Crystal & Case & Theory & Mean density of states in a window of roughly ±0.4 eV centred on E$_{F}$ [states/eV per atom] \\
\hline
rutile RuO$_{2}$ & oxygen-site carbon, 1 out of 16 & DFT-PBEsol & 0.673 \\
delta′-Ti$_{2}$N & titanium-site silicon, Si doping level: 5% & DFT (LDA) & 0.503 \\